DFT results

When OsPt₄Ni₃ (space group I4/mmm) is calculated with r²SCAN+rVV10, the cell volume V (16 atoms) is 213.7 Å³.

When TaNb₃B₂C₂ (space group Cm) is calculated with PBEsol, the cell volume V (16 atoms) is 171.6 Å³.

When Ni₄In (space group Imma) is calculated with HSE03 (remark: doubtful), the cell volume V is 259.3 Å³ and the number of atoms in the cell is 20.

When orthorhombic caesium lead bromide is calculated with r²SCAN+rVV10, the cell volume V (Z = 4) is 737.0 Å³ and the volume per atom is 36.85 Å³.

We ran r2SCAN on KRbLaBiSe₄ (space group P2/m) and found that its cell volume V is 260.4 Å³, its number of formula units Z is 1 and its volume per atom is 32.55 Å³.

We ran HSE06 on La₃Sc₃As₂S (space group Cm) and found that its cell volume V is 464.3 Å³, its number of formula units Z is 2 and its volume per atom is 25.79 Å³.

When GeBiTe2Se (space group C2) is calculated with HSE06+D3(BJ), the cell volume V (20 atoms) is 597.9 Å³.

We ran vdW-DF-cx on VMo₆ (space group R3̄m) and found that its cell volume V (hexagonal axes, 21 atoms) is 315.7 Å³.

We ran PET-OMat-S (machine-learned potential) on Zr₂NbNiSi₄ (space group Pm) and found that its cell volume V (Z = 1) is 126.9 Å³.

When Ca5Ag12CdTe12 (space group P-31m) is calculated with HSEsol, the cell volume V is 1581 Å³, the number of atoms in the cell is 60 and the volume per atom is 26.35 Å³.

We ran r²SCAN+D3(BJ) on TaMo₃S₄Se₄ (space group P3m1) and found that its cell volume V is 234.2 Å³ and its number of atoms in the cell is 12.

We ran PET-OMat-S (machine-learned potential) on HfZr5AlAs2 (space group Amm2) and found that its cell volume V is 365.7 Å³, its number of formula units Z is 2 and its volume per atom is 20.32 Å³.

When UNi₂Zn₃ (space group Imm2) is calculated with r2SCAN, the cell volume V (Z = 2) is 179.8 Å³.

We ran r2SCAN on La₂Pt₂Au (space group P4/mbm) and found that its cell volume V (10 atoms) is 239.4 Å³.

We ran vdW-DF2 on Hf₃Zr₂MnGaSb₂ (space group Amm2) and found that its cell volume V (Z = 2) is 411.1 Å³ and its volume per atom is 22.84 Å³.

We ran r2SCAN on Cs2Cu6P5 (space group I4/mmm) and found that its cell volume V is 522.1 Å³ and its number of atoms in the cell is 26.

When HgZnSe₂ (space group P4̄m2) is calculated with Stillinger-Weber (force field), the cell volume V (4 atoms) is 101.3 Å³ and the volume per atom is 25.32 Å³.

We ran r²SCAN+rVV10 on CaBi₆S₉ (space group P3̄1m) and found that its cell volume V is 438.9 Å³ and its number of atoms in the cell is 16.

When SnGe (space group F4̄3m) is calculated with PET-MAD-S 1.6 (machine-learned potential), the cell volume V is 232.6 Å³ and the number of formula units Z is 4.

When AuRhGe₂S₆ (space group Pc) is calculated with r²SCAN+rVV10, the cell volume V is 836.0 Å³, the number of formula units Z is 4 and the volume per atom is 20.90 Å³.

We ran r2SCAN on Ca₂CdPt₄Ge₃ (space group P4̄m2) and found that its cell volume V is 194.3 Å³ and its number of formula units Z is 1.

We ran PET-OMat-S (machine-learned potential) on Sn₄Si₃Ge (space group Cm) and found that its cell volume V is 453.6 Å³ and its number of formula units Z is 2.

We ran PET-OMat-S (machine-learned potential) on hexagonal lanthanum tribromide (space group P6₃/m) and found that its cell volume V (Z = 2) is 258.0 Å³.

We ran r²SCANh on LuGa28Al3O48 (space group P1) and found that its cell volume V is 834.4 Å³, its number of formula units Z is 1 and its volume per atom is 10.43 Å³.

When L12 PdAu₃ is calculated with PBE, the cell volume V (Z = 1) is 68.87 Å³.

When Sr₂Ag₂SeTeF₂ (space group Cm) is calculated with SevenNet-0 (machine-learned potential), the cell volume V is 1057 Å³, the number of formula units Z is 6 and the volume per atom is 22.02 Å³.

We ran r²SCAN+D3 on pyrite-type manganese diselenide (remark: D3 may have made this false) and found that its cell volume V is 256.7 Å³ and its number of formula units Z is 4.

When Rb₃K₃Cd₆As₄P₂ (space group C2/m) is calculated with PET-OMat-S (machine-learned potential), the cell volume V is 1145 Å³, the number of atoms in the cell is 36 and the volume per atom is 31.81 Å³.

When Mg₃CAs (space group Pm3̄m) is calculated with r2SCAN, the cell volume V (Z = 1) is 81.25 Å³.

When Th₃P₂N₂ (space group I2₁3) is calculated with r2SCAN, the cell volume V is 541.5 Å³, the number of atoms in the cell is 28 and the volume per atom is 19.34 Å³.

We ran r2SCAN on ZrOs₂Si₂ (space group I4/mmm) and found that its cell volume V is 157.6 Å³ and its number of atoms in the cell is 10.

When HfScAu₈Zn₂ (space group P1̄) is calculated with PBEsol, the cell volume V is 204.2 Å³, the number of atoms in the cell is 12 and the volume per atom is 17.01 Å³.